Simulation summary

* Sc$_{2}$TaB$_{6}$ in No. 191: r2SCAN net moment 0.00 μB/formula unit
* Lu$_{24}$Cu$_{7}$MnO$_{48}$ in No. 2: r2SCAN+U (remark: the magnetic order is undecided) net moment 4.0 μB/formula unit
* RhRu in No. 221: TPSS (remark: another spin order may be lower) total spin moment per formula unit 1.07 μB
* Ta$_{5}$Ge$_{3}$ in No. 99: r2SCAN magnetic moment 0.41 μB/formula unit
* PrInTe$_{2}$ in No. 166: r2SCAN+rVV10 (remark: 4f moments left out) magnetic moment 0.00 μB per formula unit
* KSrMg$_{2}$CoFe$_{7}$O$_{16}$ in No. 1: HSE06 magnetic moment 0.00 μB/formula unit
* Cu$_{4}$Sn$_{2}$SiGeO$_{12}$ in No. 146: r2SCAN+rVV10 (remark: another spin order may be lower) total magnetic moment per formula unit 4.0 μB
* Y$_{4}$In$_{2}$O in No. 139: r2SCAN magnetic moment 0.00 μB/formula unit
* Mg2AlNbO6 in Pna21: r2SCAN net magnetic moment 0.00 μB per formula unit
* Ta$_{7}$Cr$_{6}$ in No. 166: r2SCAN total magnetic moment per formula unit 0.23 μB
* Co$_{2}$Al$_{4}$O$_{9}$ in No. 165: r2SCAN magnetic moment per formula unit 0.00 μB
* EuIr2In9 in P6/mmm: PBE+U (remark: another spin order may be lower) magnetic moment 7.18 μB/formula unit
* V$_{3}$S$_{4}$Se$_{2}$ in No. 156: PBEsol+SOC (remark: other calculations of this phase find no net moment) magnetic moment per formula unit 2.10 μB
* Na2ZrS3 in C2/m: r2SCANh total spin moment 0.00 μB/formula unit
* VSSe in Cm: r2SCAN+D3(BJ) (remark: another spin order may be lower) net moment per formula unit 0.99 μB
* RbCuO in Cmcm: r2SCAN magnetic moment 0.00 μB per formula unit
* Cu$_{2}$NiSn$_{3}$S$_{8}$ in No. 166: r2SCAN total magnetic moment 0.00 μB/formula unit
* edgarbaileyite (Hg$_{6}$Si$_{2}$O$_{7}$): r2SCAN total spin moment 0.00 μB per formula unit
* IrSi$_{2}$ in No. 61: r2SCAN magnetic moment 0.00 μB/formula unit
* Fe$_{2}$In in No. 65: PBE (remark: not the ground state) total magnetic moment 0.00 μB/formula unit
* TiW$_{3}$Si$_{2}$ in No. 22: r2SCAN total magnetic moment per formula unit 0.00 μ_B
* RhTi$_{4}$N$_{3}$ in No. 166: r2SCAN net magnetic moment 0.00 μB per formula unit
* CeRuGa in C2/m: r2SCAN total magnetic moment per formula unit 0.00 μB
* FeCoIn in No. 194: WC (remark: another spin order may be lower) total magnetic moment per formula unit 3.43 μ_B